DFT results

At the r2SCAN+rVV10 with HSE06 band edges level, cubic KZnF3 (110) on cubic InP (110) shows a valence band lineup (film measured from the substrate) of -3.23 eV and a conduction band lineup (film measured from the substrate) of 1.76 eV.
At the r2SCAN+rVV10 with HSE06 band edges level, rhombohedral KLaO2 (10-14) on hexagonal InN (10-10), coincidence cell 4 shows a valence band lineup (film measured from the substrate) of -0.984 eV and a conduction band lineup (film measured from the substrate) of 3.46 eV.
At the r2SCAN+rVV10 with HSE06 band edges level, cubic CaF2 (111) on cubic GaP (111)B, coincidence cell 2 shows a valence band lineup (film measured from the substrate) of -5.14 eV and a conduction band lineup (film measured from the substrate) of 2.14 eV.
According to r2SCAN+rVV10 with HSE06 band edges, cubic AgCl (110) on cubic BP (110) has a valence band lineup (film measured from the substrate) of -1.23 eV and a conduction band lineup (film measured from the substrate) of -0.823 eV.